DFT results

Calculations on hexagonal Ti(0001) covered by cubic MgAu(111) with r2SCAN+rVV10 yield a W_sep of 3.22 J m⁻², a d_min (film–substrate) of 2.62 angstrom and a work function of MgAu minus that of Ti of -0.302 eV.